First-principles data

Tb2Co3Si5 (C2/c, No. 15) by r²SCAN -> E_form -0.72 eV per atom
NiCo2Ga3 (P4/mmm) by AM05 (remark: doubtful: it includes the strain energy of another functional's geometry) -> E_form -0.35 eV per atom
TlHBr2 (I4/mcm, No. 140) by r²SCAN+rVV10 -> E_form -0.62 eV per atom
CaMg2Zn2Ga2 (R-3m, No. 166) by r²SCAN -> E_form -0.31 eV per atom
RbGaSbH (P3m1, No. 156) by PET-OMAD-S (machine-learned potential) -> E_form -0.33 eV per atom
NbMoRhPt (Pmmm, No. 47) by r²SCAN -> E_form -0.47 eV per atom
Ag(IO3)2 (P2_1, No. 4) by r²SCAN -> E_form -0.24 eV per atom
CrVNbN3 (I4mm) by SevenNet-0 (machine-learned potential) (remark: doubtful: it relaxed to a cell whose proportions differ from the given one's by over 8%) -> E_form -0.83 eV per atom
Zr4PtCu (I422, No. 97) by LDA (remark: doubtful: it includes the strain energy of another functional's geometry) -> E_form -0.45 eV per atom
FeCo2PdN (P4/mmm, No. 123) by r²SCAN -> E_form -0.10 eV per atom
Ac2UNpO8 (P-1, No. 2) by r²SCAN -> E_form -3.60 eV per atom
Ag3TeS3I (R3m) by r²SCAN+rVV10 -> E_form -0.11 eV per atom
Ta6CoGa2 (P-62m, No. 189) by r²SCAN -> E_form -0.25 eV per atom
IrTe7Br7 (P-1, No. 2) by r²SCAN+rVV10 -> E_form -0.34 eV per atom
Ti13Ga3B20 (P-6m2, No. 187) by r²SCAN -> E_form -1.01 eV per atom
Ag2ZnBr4 (P-42m, No. 111) by BLYP -> E_form -0.82 eV per atom